barium carbonate (001)/hexagonal molybdenum disulfide (0001) stack by r2SCAN+rVV10 with HSE06 band edges → E_v(BaCO3) - E_v(MoS2) -0.308 eV, E_c(BaCO3) - E_c(MoS2) 4.51 eV
neodymium oxychloride (001)/tetracalcium trialuminate (100) stack by r2SCAN+rVV10 with HSE06 band edges (remark: 4f levels left out) → E_v(NdOCl) - E_v(Ca4Al6O13) -0.82 eV, E_c(NdOCl) - E_c(Ca4Al6O13) -0.48 eV
tantalum pentoxide (100)/CuBSe2(103) stack by r2SCAN+rVV10 with HSE06 band edges → E_v(Ta2O5) - E_v(CuBSe2) -3.42 eV, E_c(Ta2O5) - E_c(CuBSe2) -1.08 eV
lithium sulfide (111)/RbNdS2(0001) stack by r2SCAN+rVV10 with HSE06 band edges (remark: 4f levels left out) → E_v(Li2S) - E_v(RbNdS2) 0.71 eV, E_c(Li2S) - E_c(RbNdS2) 1.96 eV
Pnma InSbS3(001) on P3221 SiO2(10-10) by r2SCAN+rVV10 with HSE06 band edges → E_v(InSbS3) - E_v(SiO2) 4.09 eV, E_c(InSbS3) - E_c(SiO2) -1.62 eV
Ag2BaGeS4(001)/Ca3PN(110) stack by r2SCAN+rVV10 with HSE06 band edges → E_v(Ag2BaGeS4) - E_v(Ca3PN) -1.46 eV, E_c(Ag2BaGeS4) - E_c(Ca3PN) -1.45 eV
HgCdTe2(001) [zincblende (100)]/Mg3NF3(100) stack by r2SCAN+rVV10 with HSE06 band edges → E_v(HgCdTe2) - E_v(Mg3NF3) 1.51 eV, E_c(HgCdTe2) - E_c(Mg3NF3) -3.54 eV
indium arsenide (111)A/cesium oxide (0001) stack by r2SCAN+rVV10 with HSE06 band edges → E_v(InAs) - E_v(Cs2O) -0.39 eV, E_c(InAs) - E_c(Cs2O) -2.36 eV
rhombohedral germanium telluride (11-20)/tantalum(V) nitride (001) stack by r2SCAN+rVV10 with HSE06 band edges → E_v(GeTe) - E_v(Ta3N5) 2.18 eV, E_c(GeTe) - E_c(Ta3N5) 0.65 eV
Fm-3m MgO(100) on P63/mmc InGaO3(11-20) by r2SCAN+rVV10 with HSE06 band edges → E_v(MgO) - E_v(InGaO3) 0.24 eV, E_c(MgO) - E_c(InGaO3) 3.63 eV
antimony selenide (100)/magnesium germanide (111) stack by r2SCAN+rVV10 with HSE06 band edges → E_v(Sb2Se3) - E_v(Mg2Ge) -1.04 eV, E_c(Sb2Se3) - E_c(Mg2Ge) -0.12 eV
F-43m ZnSe(100) on F-43m AlAs(100), fit 2 by r2SCAN+rVV10 with HSE06 band edges → E_v(ZnSe) - E_v(AlAs) -0.11 eV; vs measured: the interface of AlAs with ZnSe: valence band offset = 0.2 eV (in size, (001) face, Se-rich interface)
sodium chloride (100)/lanthanum oxytelluride (102) stack by r2SCAN+rVV10 with HSE06 band edges → E_v(NaCl) - E_v(La2O2Te) -3.69 eV, E_c(NaCl) - E_c(La2O2Te) 0.375 eV
I-42d ZnGeAs2(110) on Pnma NdRhO3(100) by r2SCAN+rVV10 with HSE06 band edges (remark: 4f levels left out) → E_v(ZnGeAs2) - E_v(NdRhO3) 0.861 eV, E_c(ZnGeAs2) - E_c(NdRhO3) -0.380 eV
Sr3P2O8(01-12)/Ba2ZnSb2(110) stack, lattice match 2 by r2SCAN+rVV10 with HSE06 band edges → E_v(Sr3P2O8) - E_v(Ba2ZnSb2) -4.60 eV, E_c(Sr3P2O8) - E_c(Ba2ZnSb2) 2.32 eV
barium nickelate (11-20)/sodium hydride (100) stack by r2SCAN+rVV10 with HSE06 band edges → E_v(BaNiO3) - E_v(NaH) -1.71 eV, E_c(BaNiO3) - E_c(NaH) -3.41 eV
Cu2HgGeS4(110)/KErTe2(10-14) stack by r2SCAN+rVV10 with HSE06 band edges (remark: 4f levels left out) → E_v(Cu2HgGeS4) - E_v(KErTe2) -0.44 eV, E_c(Cu2HgGeS4) - E_c(KErTe2) -1.01 eV
AlInN2(110) [wurtzite (10-10)]/Cs2P3(111) stack by r2SCAN+rVV10 with HSE06 band edges → E_v(AlInN2) - E_v(Cs2P3) -1.38 eV, E_c(AlInN2) - E_c(Cs2P3) -0.26 eV
lithium cyanamide (101)/lanthanum oxyfluoride (101) stack by r2SCAN+rVV10 with HSE06 band edges → E_v(Li2CN2) - E_v(LaOF) 1.31 eV, E_c(Li2CN2) - E_c(LaOF) -0.166 eV
vanadium tetrasulfide (010)/hexagonal boron nitride (0001) stack by r2SCAN+rVV10 with HSE06 band edges → E_v(VS4) - E_v(BN) 1.55 eV, E_c(VS4) - E_c(BN) -2.41 eV
SrCaSi(001)/tin disulfide (0001) stack by r2SCAN+rVV10 with HSE06 band edges → E_v(SrCaSi) - E_v(SnS2) 1.81 eV, E_c(SrCaSi) - E_c(SnS2) 0.363 eV
barium germanate (001)/magnesium oxide (100) stack by r2SCAN+rVV10 with HSE06 band edges → E_v(BaGeO3) - E_v(MgO) -2.14 eV, E_c(BaGeO3) - E_c(MgO) -3.33 eV
cadmium bromide (0001) [4H polytype]/rhombohedral alumina(0001) stack by r2SCAN+rVV10 with HSE06 band edges → E_v(CdBr2) - E_v(Al2O3) -0.79 eV, E_c(CdBr2) - E_c(Al2O3) -5.10 eV
silver aluminum selenide (101)/copper indium diselenide (101) stack by r2SCAN+rVV10 with HSE06 band edges (remark: not checked against measurements) → E_v(AgAlSe2) - E_v(CuInSe2) -0.76 eV, E_c(AgAlSe2) - E_c(CuInSe2) 0.82 eV